Computed values

Task: estimate the r2SCAN result for ScGa2AlO6 (C2/c, No. 15) (at 300 K).
Answer: a-axis lattice thermal conductivity 10 W/mK, b-axis lattice thermal conductivity 11 W/mK and c-axis phonon thermal conductivity k_ph 16 W/mK

Task: estimate the r2SCAN result for Sr3YRhO6 (R-3c, No. 167) (at 600 K).
Answer: lattice thermal conductivity 3.1 W/mK, isotope-pure lattice thermal conductivity (LTC) 3.1 W/mK, κ_lat (grain size 100 nm) 2.7 W/mK, lattice thermal diffusivity 1.1 mm²/s, volumetric heat capacity at constant volume 2.77 MJ/(m³ K) and heat-capacity-weighted anharmonic phonon linewidth as a percentage of frequency 3.7

Q: What does r2SCAN give for LaAsO3 (P21/m, No. 11) (at 300 K)?
A: The lattice thermal conductivity is 2.3 W/mK, the isotope-pure lattice thermal conductivity (LTC) is 2.3 W/mK, the κ_lat (grain size 100 nm) is 1.9 W/mK, the lattice thermal diffusivity is 0.96 mm²/s, the volumetric heat capacity at constant volume is 2.34 MJ/(m³ K) and the heat-capacity-weighted anharmonic phonon linewidth as a percentage of frequency is 4.7.

Q: What does r2SCAN give for Sr2GeO4 (P21/c, No. 14) (at 600 K)?
A: The lattice thermal conductivity is 1.3 W/mK, the isotope-pure lattice thermal conductivity (LTC) is 1.3 W/mK, the κ_lat (grain size 100 nm) is 1.2 W/mK, the lattice thermal diffusivity is 0.50 mm²/s, the volumetric heat capacity at constant volume is 2.60 MJ/(m³ K) and the heat-capacity-weighted anharmonic phonon linewidth as a percentage of frequency is 7.6.

Q: What does r²SCAN+U give for BaCoV2O8 (P-3, No. 147) (at 600 K)?
A: The lattice thermal conductivity is 1.7 W/mK, the isotope-pure lattice thermal conductivity (LTC) is 1.7 W/mK, the κ_lat (grain size 100 nm) is 1.5 W/mK, the lattice thermal diffusivity is 0.60 mm²/s, the volumetric heat capacity at constant volume is 2.77 MJ/(m³ K) and the heat-capacity-weighted anharmonic phonon linewidth as a percentage of frequency is 5.4.

Task: estimate the r²SCAN+rVV10 result for Ba3BAsS7 (Pnma) (at 300 K).
Answer: a-axis lattice thermal conductivity 0.48 W/mK, b-axis lattice thermal conductivity 0.64 W/mK and c-axis phonon thermal conductivity k_ph 0.49 W/mK

Task: estimate the r2SCAN result for LiSrC3O3N3 (C2/c) (at 600 K).
Answer: lattice thermal conductivity 1.3 W/mK, isotope-pure lattice thermal conductivity (LTC) 1.3 W/mK, κ_lat (grain size 100 nm) 1.2 W/mK, lattice thermal diffusivity 0.43 mm²/s, volumetric heat capacity at constant volume 2.97 MJ/(m³ K) and heat-capacity-weighted anharmonic phonon linewidth as a percentage of frequency 5.4

Q: What does r2SCAN give for CaCuGe2O6 (P21/c, No. 14) (at 600 K)?
A: The a-axis lattice thermal conductivity is 2.0 W/mK, the b-axis lattice thermal conductivity is 1.9 W/mK and the c-axis phonon thermal conductivity k_ph is 2.4 W/mK.

Q: What does r2SCAN give for Ta2RuPtSn2 (I-42d) (at 300 K)?
A: The lattice thermal conductivity is 12 W/mK, the isotope-pure lattice thermal conductivity (LTC) is 12 W/mK, the κ_lat (grain size 100 nm) is 6.3 W/mK, the lattice thermal diffusivity is 6.1 mm²/s, the volumetric heat capacity at constant volume is 1.98 MJ/(m³ K) and the heat-capacity-weighted anharmonic phonon linewidth as a percentage of frequency is 0.47.

Q: What does r²SCAN+U give for NiC2O4 (P21/c, No. 14) (at 300 K)?
A: The lattice thermal conductivity is 8.0 W/mK, the isotope-pure lattice thermal conductivity (LTC) is 8.1 W/mK, the κ_lat (grain size 100 nm) is 5.9 W/mK, the lattice thermal diffusivity is 3.3 mm²/s, the volumetric heat capacity at constant volume is 2.47 MJ/(m³ K) and the heat-capacity-weighted anharmonic phonon linewidth as a percentage of frequency is 1.6.

Task: estimate the r2SCAN result for CaTiTeO6 (P312) (at 300 K).
Answer: a-axis lattice thermal conductivity 8.4 W/mK, b-axis lattice thermal conductivity 8.4 W/mK and c-axis phonon thermal conductivity k_ph 4.5 W/mK

Q: What does r2SCAN give for Ag4MnGe2S7 (Cc) (at 300 K)?
A: The a-axis lattice thermal conductivity is 0.40 W/mK, the b-axis lattice thermal conductivity is 0.31 W/mK and the c-axis phonon thermal conductivity k_ph is 0.37 W/mK.

Task: estimate the r2SCAN result for CaCuO2 (Cmcm, No. 63) (at 300 K).
Answer: lattice thermal conductivity 7.4 W/mK, isotope-pure lattice thermal conductivity (LTC) 7.5 W/mK, κ_lat (grain size 100 nm) 5.4 W/mK, lattice thermal diffusivity 2.7 mm²/s, volumetric heat capacity at constant volume 2.73 MJ/(m³ K) and heat-capacity-weighted anharmonic phonon linewidth as a percentage of frequency 2.9

Q: What does r²SCAN+U give for rutile CoF2 (at 300 K)?
A: The lattice thermal conductivity is 10 W/mK, the isotope-pure lattice thermal conductivity (LTC) is 10 W/mK, the κ_lat (grain size 100 nm) is 8.2 W/mK, the lattice thermal diffusivity is 3.4 mm²/s, the volumetric heat capacity at constant volume is 3.03 MJ/(m³ K) and the heat-capacity-weighted anharmonic phonon linewidth as a percentage of frequency is 2.4.

Task: estimate the r2SCAN result for BaAl4O7 (Pmn21, No. 31) (at 300 K).
Answer: a-axis lattice thermal conductivity 1.6 W/mK, b-axis lattice thermal conductivity 2.9 W/mK and c-axis phonon thermal conductivity k_ph 3.2 W/mK

Task: estimate the r2SCAN result for SnMoO4 (I41md, No. 109) (at 600 K).
Answer: lattice thermal conductivity 12 W/mK, isotope-pure lattice thermal conductivity (LTC) 12 W/mK, κ_lat (grain size 100 nm) 8.2 W/mK, lattice thermal diffusivity 3.7 mm²/s, volumetric heat capacity at constant volume 3.26 MJ/(m³ K) and heat-capacity-weighted anharmonic phonon linewidth as a percentage of frequency 2.1

Q: What does r2SCAN give for α-Ta5Si3 (I4/mcm) (at 600 K) (remark: metallic, and in good metals electrons carry most of the heat; by r2SCAN, their part is 9.9 W/(m K) at 300 K; the lattice part leaves out scattering by electrons, so may be too high)?
A: The lattice thermal conductivity is 15 W/mK, the isotope-pure lattice thermal conductivity (LTC) is 15 W/mK, the κ_lat (grain size 100 nm) is 8.4 W/mK, the lattice thermal diffusivity is 6.0 mm²/s, the volumetric heat capacity at constant volume is 2.54 MJ/(m³ K) and the heat-capacity-weighted anharmonic phonon linewidth as a percentage of frequency is 0.68.

Q: What does r2SCAN give for HfTi3N4 (Pm-3m, No. 221) (at 600 K) (remark: metallic, and in good metals electrons carry most of the heat; by r2SCAN, their part is 34 W/(m K) at 300 K; the lattice part leaves out scattering by electrons, so may be too high)?
A: The lattice thermal conductivity is 11 W/mK, the isotope-pure lattice thermal conductivity (LTC) is 11 W/mK, the κ_lat (grain size 100 nm) is 6.6 W/mK, the lattice thermal diffusivity is 2.9 mm²/s, the volumetric heat capacity at constant volume is 3.80 MJ/(m³ K) and the heat-capacity-weighted anharmonic phonon linewidth as a percentage of frequency is 3.6.

Task: estimate the r²SCAN+rVV10 result for NpOCl4 (I4/m, No. 87) (at 300 K).
Answer: a-axis lattice thermal conductivity 0.65 W/mK, b-axis lattice thermal conductivity 0.65 W/mK and c-axis phonon thermal conductivity k_ph 5.0 W/mK

Q: What does r2SCAN give for Na3BiO4 (P2/c) (at 300 K)?
A: The lattice thermal conductivity is 2.9 W/mK, the isotope-pure lattice thermal conductivity (LTC) is 2.9 W/mK, the κ_lat (grain size 100 nm) is 2.1 W/mK, the lattice thermal diffusivity is 1.1 mm²/s, the volumetric heat capacity at constant volume is 2.68 MJ/(m³ K) and the heat-capacity-weighted anharmonic phonon linewidth as a percentage of frequency is 2.8.

Task: estimate the r2SCAN result for YPtSb (F-43m, No. 216) (at 300 K).
Answer: lattice thermal conductivity 4.2 W/mK, isotope-pure lattice thermal conductivity (LTC) 4.2 W/mK, κ_lat (grain size 100 nm) 2.6 W/mK, lattice thermal diffusivity 2.5 mm²/s, volumetric heat capacity at constant volume 1.68 MJ/(m³ K) and heat-capacity-weighted anharmonic phonon linewidth as a percentage of frequency 1.3

Q: What does r2SCAN give for double perovskite Ca2MgTeO6 (at 600 K)?
A: The a-axis lattice thermal conductivity is 3.1 W/mK, the b-axis lattice thermal conductivity is 3.1 W/mK and the c-axis phonon thermal conductivity k_ph is 3.3 W/mK.

Task: estimate the r²SCAN+rVV10 result for BaYCuSe3 (Cmcm, No. 63) (at 600 K).
Answer: a-axis lattice thermal conductivity 1.6 W/mK, b-axis lattice thermal conductivity 0.80 W/mK and c-axis phonon thermal conductivity k_ph 1.0 W/mK

Q: What does r2SCAN give for SrHfN2 (P4/nmm, No. 129) (at 300 K)?
A: The lattice thermal conductivity is 6.5 W/mK, the isotope-pure lattice thermal conductivity (LTC) is 6.5 W/mK, the κ_lat (grain size 100 nm) is 5.0 W/mK, the lattice thermal diffusivity is 3.2 mm²/s, the volumetric heat capacity at constant volume is 2.02 MJ/(m³ K) and the heat-capacity-weighted anharmonic phonon linewidth as a percentage of frequency is 2.2.